At the HSE06 level, RhSi2 in No. 225 shows a density of states within about 0.2 eV of the Fermi level of 0.291 states/eV per atom and a mean Fermi velocity of 9.919 10⁵ m/s.
According to r²SCAN, HfV4C5 in R-3m has a density of states within about 0.2 eV of the Fermi level of 0.344 states/eV per atom.
According to r²SCAN+SOC, Sc3GeN in P4/mbm has a density of states within about 0.2 eV of the Fermi level of 0.814 states/eV per atom.
At the PBEsol level, Zr3SnN in No. 63 (constrained to the Ti3SnN lattice) shows a density of states within about 0.2 eV of the Fermi level of 0.507 states/eV per atom, a shear modulus (Hill average) of 95.95 GPa, a Young's modulus (Hill average) of 261.7 GPa, a Poisson's ratio (Hill average) of 0.364, a longitudinal speed of sound in a polycrystal of 6.967 km/s and a transverse speed of sound in a polycrystal of 3.224 km/s.
At the HSE06 level, BaPdAgZn in No. 160 shows a density of states within about 0.2 eV of the Fermi level of 0.376 states/eV per atom and a mean Fermi velocity of 6.156 10⁵ m/s.
At the HSE06 level, WRu4Al3 in I4/mmm shows a density of states within about 0.2 eV of the Fermi level of 0.203 states/eV per atom, a shear modulus (Hill average) of 145.2 GPa, a Young's modulus (Hill average) of 367.5 GPa, an elastic constant C11 of 461.9 GPa, an elastic constant C12 of 168.1 GPa and an elastic constant C13 of 156.2 GPa.
At the LAK level, Mo7Au in No. 123 shows a density of states within about 0.2 eV of the Fermi level of 0.835 states/eV per atom.
At the SCAN+rVV10 level, Mo4Co3Ir in Pmm2 (at 6 GPa) shows a density of states within about 0.2 eV of the Fermi level of 0.856 states/eV per atom.